Computed values

Q: What does r2SCAN+rVV10 give for the hydrogen interstitial in orthorhombic rubidium sodium cadmium telluride (RbNaCdTe2) (#36)?
A: The H binding energy (one added atom) is -1.75 eV, the V(host + one H atom) − V(host) is 10.0 Å³ and the change in total magnetic moment of the cell on adding one H atom is 1 μB.